DFT results

TiMnZnS4 (space group No. 74) was studied in r²SCAN, where its volume scaling exponent of the magnetic moment equals 0.35 and its K equals 79.3 GPa.